DFT results

Compound	Space group	Theory	Result
CuGeSi3As3	Cm	r2SCAN	unit cell volume (16 atoms) 332.2 Å³
sodium hydrogen sulfide (NaHS)	P21/m	LDA	unit cell volume (6 atoms) 94.22 Å³
Cd6PAs3	R-3m	PBE+D3(BJ)	unit cell volume (hexagonal axes) 758.5 Å³; number of formula units Z 3; volume per atom 25.28 Å³
YbClF	P4/nmm	r2SCAN	unit cell volume 103.0 Å³; number of formula units Z 2; volume per atom 17.17 Å³
Cs2Pb2Cl3Br3	P-4m2	PET-MAD-S 1.6 (machine-learned potential)	unit cell volume 392.7 Å³; number of formula units Z 1
SrSn2O3	P21/m	PBE	unit cell volume 221.1 Å³; number of formula units Z 2
Zr2Co2Cu	C2/c	PET-OMat-S (machine-learned potential)	unit cell volume (Z = 4) 309.2 Å³; volume per atom 15.46 Å³
Al4Te2SeS	P3m1	LDA	unit cell volume 208.1 Å³; number of atoms in the cell 8